Al9Ir3Pr2 (space group Cmcm) by r²SCAN -> intraband plasma energy at the r2SCAN level 3.19 eV, ρ(300 K) for 8 nm × 8 nm wire from r2SCAN 47.3 μΩ-cm, phonon-limited electrical resistivity at 77 K from the Ziman formula 4.93 μΩ-cm, electron transport lifetime τ_tr at 300 K (Drude model, r2SCAN) 12.9 fs, temperature coefficient of resistivity (TCR) due to electron-phonon scattering at 300 K, calculated with r2SCAN 0.382 % per K, maximum-to-minimum directional resistivity ratio from the r²SCAN functional 2.55
GeSc2Te (space group R-3m) by the bands' velocities (r2SCAN, with PBEsol's spin-orbit correction) -> intraband plasma energy at the r2SCAN level 2.13 eV
HfPdCu (space group I4mm) by the bands' velocities (r2SCAN, with PBEsol's spin-orbit correction) -> intraband plasma energy at the r2SCAN level 4.39 eV
B2CTh (space group Cmmm), spin-orbit: if heavy by the bands' velocities (r2SCAN, with PBEsol's spin-orbit correction) -> intraband plasma energy at the r2SCAN level 5.49 eV